* YRh2GeSi (P4/nmm, #129): DFT (r2SCAN) magnetization M 0.00 μB per atom
* HgAs2O6 (P63/mcm, #193): DFT (r2SCAN) magnetization M 0.00 μB per atom
* Tl2AgCuI4 (I-42m): DFT (r2SCAN) magnetization M 0.00 μB per atom
* Hf3Sb (I-4): DFT (r2SCAN) magnetization M 0.00 μB per atom
* Ba2PbSnO6 (Fm-3m, #225): DFT (r2SCAN) magnetization M 0.00 μB per atom
* CuHgSBr (Pmma, #51): HSE06+D3 magnetization M 0.00 μB per atom
* NaAgO (P42/ncm, #138): DFT (r2SCAN) magnetization M 0.00 μB per atom
* MgGeP2 (Pna21, #33): DFT (r2SCAN) magnetization M 0.00 μB per atom
* SrAcAlO4 (I4mm, #107): DFT (r2SCAN) magnetization M 0.00 μB per atom
* LaIr2P (P4/nmm, #129): DFT (r2SCAN) magnetization M 0.00 μB per atom
* Ba2Al3Si (P-6m2, #187): DFT (r2SCAN) magnetization M 0.00 μB per atom
* MgFe3B8O16 (C2, #5): r2SCAN+U magnetization M 0.00 μB per atom
* TiSb2 (I4/mcm): DFT (r2SCAN) magnetization M 0.00 μB per atom
* UMoC (R-3m, #166): DFT (r2SCAN) magnetization M 0.00 μB per atom
* Gd2MgPd2 (P4/mbm, #127): DFT-PBE magnetization M 0.00 μB per atom
* Hg5As2 (I213, #199): HSE06+D3 magnetization M 0.00 μB per atom